Simulation summary

GAM gives the Zr-Cu-In compound ZrCuIn in F-43m a wavenumber of the lowest-lying optical phonon at the Brillouin zone centre (negative if imaginary) of 175.9 cm^-1.

PBEsol predicts that D022 TaPt3 has a wavenumber of the lowest-lying optical phonon at the Brillouin zone centre (negative if imaginary) of 117.4 cm^-1.

SevenNet-l3i5 (machine-learned potential) gives Ge1 Li1 N1 O1 in R3m a wavenumber of the lowest-lying optical phonon at the Brillouin zone centre (negative if imaginary) of 159.6 cm^-1.

r2SCAN predicts that the Ru-Ni-Cu compound RuNiCu in P4mm (on the lattice of CoNiCu) has a wavenumber of the lowest-lying optical phonon at the Brillouin zone centre (negative if imaginary) of 97.12 cm^-1.

PBEsol gives Ba4SiGeO8 in Pmn21 (at 4 GPa) a wavenumber of the lowest-lying optical phonon at the Brillouin zone centre (negative if imaginary) of 51.80 cm^-1.

HSE06 gives Cd4HgSeTe4 in I-4 (-1.2% uniaxial strain along [110]) a wavenumber of the lowest-lying optical phonon at the Brillouin zone centre (negative if imaginary) of 34.86 cm^-1.

PBEsol gives Ti2ZnN in P63/mmc (-1% biaxial strain in the (0001) plane) a wavenumber of the lowest-lying optical phonon at the Brillouin zone centre (negative if imaginary) of 84.09 cm^-1.

HSE06 predicts that cubic Laves phase TaCo2 (remark: doubtful) has a wavenumber of the lowest-lying optical phonon at the Brillouin zone centre (negative if imaginary) of -120.9 cm^-1.

r2SCAN predicts that dimanganese nitride (Mn2N) in P63/mmc (+2.4% biaxial strain in the (0001) plane) has a wavenumber of the lowest-lying optical phonon at the Brillouin zone centre (negative if imaginary) of 166.5 cm^-1.

PBEsol predicts that the calcium aluminum bismuth oxide Ca2AlBiO6 in I4/m has a wavenumber of the lowest-lying optical phonon at the Brillouin zone centre (negative if imaginary) of -157.2 cm^-1, a direction-averaged optical dielectric constant of 4.894 and a long-wavelength refractive index n∞ averaged over polarisation directions of 2.212.

PBEsol predicts that LaInAlSn in Pmmm has a wavenumber of the lowest-lying optical phonon at the Brillouin zone centre (negative if imaginary) of 57.99 cm^-1, a total EPC strength λ of 0.571 and an electron MFP at 300 K of 7.500 nm.

PET-OMat-S (machine-learned potential) predicts that Na1 P1 S2 in C2/c has a wavenumber of the lowest-lying optical phonon at the Brillouin zone centre (negative if imaginary) of -75.91 cm^-1.

HSE06 predicts that Au2AgNiIn2 in P-4m2 has a wavenumber of the lowest-lying optical phonon at the Brillouin zone centre (negative if imaginary) of 56.57 cm^-1.

SevenNet-0 (machine-learned potential) gives ordered NbAs0.5P0.5 in Imm2 a wavenumber of the lowest-lying optical phonon at the Brillouin zone centre (negative if imaginary) of 117.6 cm^-1.

PBEsol predicts that Ga2 Mg1 Se3 Te1 in P1 (-0.75% uniaxial strain along [010]) has a wavenumber of the lowest-lying optical phonon at the Brillouin zone centre (negative if imaginary) of 65.87 cm^-1, a direction-averaged optical dielectric constant of 7.519 and a long-wavelength refractive index n∞ averaged over polarisation directions of 2.742.

r2SCAN+D3(BJ)-ATM predicts that zinc silicate phase II (at 9 GPa) has a wavenumber of the lowest-lying optical phonon at the Brillouin zone centre (negative if imaginary) of 80.36 cm^-1, a direction-averaged optical dielectric constant of 3.215, a long-wavelength refractive index n∞ averaged over polarisation directions of 1.793 and a linear birefringence (e-ray index minus o-ray index) of -0.019. When Zn2SiO4 (rhombohedral, R-3) at ambient pressure is measured, the size of the birefringence is 0.02. When Zn2SiO4 (willemite) at ambient pressure is measured, the refractive index is 1.691 (natural mineral).

PET-MAD-S 1.6+D3(BJ) (machine-learned potential) gives the rubidium magnesium antimonide RbMg4Sb3 in P4/mmm (at 8 GPa) a wavenumber of the lowest-lying optical phonon at the Brillouin zone centre (negative if imaginary) of 78.25 cm^-1.

PBEsol predicts that ordered LaTe0.5S0.5 in P63/mmc has a wavenumber of the lowest-lying optical phonon at the Brillouin zone centre (negative if imaginary) of 63.15 cm^-1.

WC gives Rb4SSe in P4/mmm (+0.5% biaxial strain in the (001) plane) a wavenumber of the lowest-lying optical phonon at the Brillouin zone centre (negative if imaginary) of 46.74 cm^-1.

PBEsol predicts that HfFePtSi2 in I-4m2 has a wavenumber of the lowest-lying optical phonon at the Brillouin zone centre (negative if imaginary) of 95.94 cm^-1.

EAM (force field) predicts that Ag3CuAl2 in P3m1 has a wavenumber of the lowest-lying optical phonon at the Brillouin zone centre (negative if imaginary) of 36.24 cm^-1.

r2SCAN+D3(BJ) gives 4Hb-tantalum(IV) sulfide (-1.5% biaxial strain in the (11-20) plane) a wavenumber of the lowest-lying optical phonon at the Brillouin zone centre (negative if imaginary) of 21.96 cm^-1.

SOGGA predicts that the barium magnesium oxide Ba3MgO in Pm-3m (+2% biaxial strain in the (001) plane, other dimensions held) has a wavenumber of the lowest-lying optical phonon at the Brillouin zone centre (negative if imaginary) of -47.09 cm^-1.

PBEsol gives Li2 S1 Se2 Si1 in Cmc21 a wavenumber of the lowest-lying optical phonon at the Brillouin zone centre (negative if imaginary) of 56.38 cm^-1, a direction-averaged optical dielectric constant of 5.117 and a long-wavelength refractive index n∞ averaged over polarisation directions of 2.262.